Simulation summary

compound, symmetry, theory, Fermi-level density of states [per eV per atom]
Sr-Pt-Al compound SrPtAl11, No. 12, r2SCAN meta-GGA, 0.34
Ta-Ru-Ga compound TaRu4Ga3, No. 139, r2SCAN meta-GGA, 0.46
TaNi9Sn2, P4/mmm, r2SCAN meta-GGA, 0.32
Sc3RhIn2AlGe2, Amm2, r2SCAN meta-GGA, 0.34
Sc-Ni-Al compound ScNi2Al3, No. 191, r2SCAN meta-GGA, 0.40
ordered Zr0.5Ti0.5Rh2Zn, No. 123, r2SCAN meta-GGA, 0.16
CaVMnP2 (calcium vanadium manganese phosphide), No. 119, r2SCAN meta-GGA, 0.39
Mg-In-Sn compound MgIn4Sn3, No. 71, r2SCAN meta-GGA, 0.41
Cu2PdSe3 (copper palladium selenide), No. 12, r2SCAN meta-GGA, 0.69
Sc-Ag compound Sc5Ag, No. 8, r2SCAN meta-GGA, 0.70
Ba-Pt-Ga compound Ba2Pt3Ga, No. 25, r2SCAN meta-GGA, 0.50
La-Ni-Al compound La3Ni4Al2, No. 12, r2SCAN meta-GGA, 0.75